Calculated properties

| crystal | symmetry | method | result |
|---|---|---|---|
| CdPdTeO₆ | #163 | DFT-r2SCAN | cadmium electric field gradient (Vzz) -2.72 ×10²¹ V/m²; Cd quadrupolar asymmetry parameter ηQ 0.00; tellurium electric field gradient (Vzz) 6.00 ×10²¹ V/m²; Te quadrupolar asymmetry parameter ηQ 0.00; oxygen electric field gradient (Vzz) -14.2 ×10²¹ V/m²; O quadrupolar asymmetry parameter ηQ 0.36 |
| RbPbScCl₆ | #163 | r²SCAN+rVV10 | scandium electric field gradient (Vzz) -0.176 ×10²¹ V/m²; Sc quadrupolar asymmetry parameter ηQ 0.00; abs(CQ) for Sc 0.936 MHz; highest zero-field quadrupole resonance frequency of the Sc nuclei 0.201 MHz; chlorine electric field gradient (Vzz) -5.13 ×10²¹ V/m²; Cl quadrupolar asymmetry parameter ηQ 0.61 |
| La₄Sb₃Te | #13 | r²SCAN+rVV10 | tellurium electric field gradient (Vzz) 0.72 ×10²¹ V/m²; Te quadrupolar asymmetry parameter ηQ 0.61 |
| Zr6InSb2 | P-62m | DFT-r2SCAN | indium electric field gradient (Vzz) -8.03 ×10²¹ V/m²; In quadrupolar asymmetry parameter ηQ 0.00; abs(CQ) for In 150 MHz; highest zero-field quadrupole resonance frequency of the In nuclei 25.0 MHz; antimony electric field gradient (Vzz) 5.38 ×10²¹ V/m²; Sb quadrupolar asymmetry parameter ηQ 0.00 |